crystal & space group & system & method & remark & result \\
\hline
Ac2MgH8 & Imm2 & - & r2SCAN & - & electron effective mass 0.48 m_e \\
Cu4Zr7S16 & R3m & Mg on Cu's site, site 3a at 0 0 0.29, in the growth that favours it most & r2SCAN with HSE06 band edges & Its formation energy is below zero at every Fermi level, so either the crystal takes up this defect in bulk, or a competing phase that would limit it isn't listed & defect formation energy of the +1 charge state for E$_{F}$ at the valence band edge -1.48 eV; defect formation energy of the 0 charge state for E$_{F}$ at the valence band edge -0.40 eV \\